Calculated properties

compound & space group & system & functional & remark & result \\
\hline
glassy O0.4545Si0.3636N0.1818 & - & iridium substitutional on silicon (IrSi), site-averaged, EF at VBM, μ from fcc Ir and elemental Si & r2SCAN & the same calculation in HSE06 failed its lab check in oxides; a learned potential made the glass & E_f (q = +1) 7.78 eV; E_f (q = 0) 8.18 eV; E_f (q = -1) 10.24 eV; E_f (q = -2) 14.05 eV \\
F & Fmmm & P = 3 GPa & SevenNet-l3i5+D3(BJ) (machine-learned potential) & - & softest optical mode frequency at q = 0 (negative if unstable) 179.4 cm⁻¹ \\
Fr2KYCl6 & Fm-3m & - & r2SCAN with spin–orbit coupling & - & spin-splitting energy ΔE (VB) 0.00 meV; α (VB spin splitting) 0.00 eV Å; conduction-band spin splitting 0.00 meV; conduction-band spin-splitting coefficient α 0.00 eV Å \\
Sn2MnI6 & P-31m & - & r2SCAN+U+rVV10 & - & per-axis rms displacement of Mn atoms from equilibrium at 298 K 0.165 angstrom; per-axis rms displacement of Sn atoms from equilibrium at 298 K 0.163 angstrom; per-axis rms displacement of I atoms from equilibrium at 298 K 0.163 angstrom \\